PET-OMat-S (machine-learned potential) gives Cd4RhY (space group F-43m) a unit cell volume (24 atoms) of 502.3 Å³ and a volume per atom of 20.93 Å³.
rigid-ion Morse (force field) predicts that BST 50/50 (space group Fm-3m) has a unit cell volume (40 atoms) of 498.5 Å³ and a volume per atom of 12.46 Å³.
r²SCAN+rVV10 predicts that AuCs3Te2 (space group C2/c) has a unit cell volume (Z = 4) of 1121 Å³.
r²SCAN+rVV10 predicts that Zn2Cd2S3Se (space group P3m1) has a unit cell volume (16 atoms) of 365.7 Å³.
r²SCAN+rVV10 gives ScC3Bi4 (space group P3m1) a unit cell volume (Z = 2) of 375.0 Å³.
MACE-MPA-0 (machine-learned potential) predicts that GeSi5N8 (space group R-3m) has a unit cell volume (hexagonal axes) of 367.0 Å³ and a number of formula units Z of 3.
r²SCAN+rVV10 gives Zn12Sc (space group I4/mmm) a unit cell volume (Z = 2) of 376.5 Å³.
r²SCAN+rVV10 predicts that SbS2 (space group C2/m) has a unit cell volume of 574.6 Å³ and a number of formula units Z of 8.
SevenNet-0 (machine-learned potential) predicts that NbTaS5 (space group Amm2) (remark: doubtful: it relaxed to a cell whose proportions differ from the given one's by over 8%) has a unit cell volume of 352.3 Å³ and a number of formula units Z of 2.
r²SCAN+rVV10 gives LuAgZn2Te4 (space group R3m) a unit cell volume (hexagonal axes) of 701.0 Å³, a number of atoms in the cell of 24 and a volume per atom of 29.21 Å³.
r²SCAN+D3(BJ) gives TaZr2Se5Te (space group Cm) a unit cell volume (Z = 2) of 454.4 Å³.
PBEsol gives RuNbGe (space group P-6m2) a unit cell volume of 45.29 Å³ and a number of atoms in the cell of 3.
r²SCAN+D3(BJ)-ATM gives SnTaZr2Se8 (space group Pm) a unit cell volume of 304.8 Å³ and a number of formula units Z of 1.
r²SCAN+rVV10 predicts that lutetium tellurate (space group P2_12_12) has a unit cell volume of 234.5 Å³ and a number of formula units Z of 2.
r²SCAN predicts that ScYSi2 (space group Amm2) has a unit cell volume (Z = 2) of 159.9 Å³.
PBEsol predicts that La6GaPb2 (space group Amm2) (remark: doubtful: it relaxed to a cell whose proportions differ from the given one's by over 8%) has a unit cell volume (Z = 2) of 561.8 Å³ and a volume per atom of 31.21 Å³.
r²SCAN gives Zn2TaHf (space group P4/mmm) a unit cell volume (4 atoms) of 66.64 Å³.
PBEsol predicts that W2Ta2ZrC5 (space group Imm2) has a unit cell volume of 219.0 Å³, a number of formula units Z of 2 and a volume per atom of 10.95 Å³.
PBEsol gives RhAsO4 (space group Cmmm) a unit cell volume of 119.5 Å³ and a number of formula units Z of 2.
MACE-MPA-0 (machine-learned potential) gives NaLaTi2Se6 (space group P4/mmm) a unit cell volume of 250.5 Å³ and a number of formula units Z of 1.
PET-OMat-S (machine-learned potential) gives orthorhombic LaBCO a unit cell volume (13 atoms) of 185.0 Å³.
r²SCAN+rVV10 gives Sn3Se3S (space group P2_1/m) a unit cell volume (14 atoms) of 366.1 Å³.
r²SCAN+U+rVV10 gives CsNiCl3 (space group P63/mmc) a unit cell volume of 259.2 Å³, a number of atoms in the cell of 10 and a volume per atom of 25.92 Å³.
r²SCAN predicts that Nb3YO6 (space group P6_322) has a unit cell volume of 255.2 Å³, a number of formula units Z of 2 and a volume per atom of 12.76 Å³.
LDA predicts that Ba2AlTaO6 (space group Fm-3m) has a unit cell volume of 489.5 Å³ and a number of atoms in the cell of 40.
r²SCAN gives Bi3InO6 (space group R-3) a unit cell volume (hexagonal axes, Z = 6) of 993.0 Å³ and a volume per atom of 16.55 Å³.
rev-vdW-DF2 predicts that GeSb2SeTe3 (space group R3m) has a unit cell volume (hexagonal axes, Z = 3) of 623.3 Å³.
BEEF-vdW predicts that C15 LuRh2 (space group Fd-3m) has a unit cell volume (24 atoms) of 424.1 Å³ and a volume per atom of 17.67 Å³.
HSE06 predicts that CaGeP2 (space group I-42d) has a unit cell volume (Z = 4) of 369.9 Å³.
MACE-MPA-0 (machine-learned potential) gives InP2O4Br (space group P4/mmm) a unit cell volume of 105.4 Å³ and a number of formula units Z of 1.
PBEsol gives TiO2 (space group P42/nmc) a unit cell volume of 58.01 Å³ and a number of formula units Z of 2.
r²SCAN predicts that TaTi2B4 (space group Imm2) has a unit cell volume (14 atoms) of 138.0 Å³ and a volume per atom of 9.860 Å³.